DFT results

MgNb2O6 in P-3
functional: r²SCAN
magnetic moment per formula unit: 0.00 μB

Mn3B4 in Immm
functional: LDA
magnetic moment per formula unit: 3.98 μB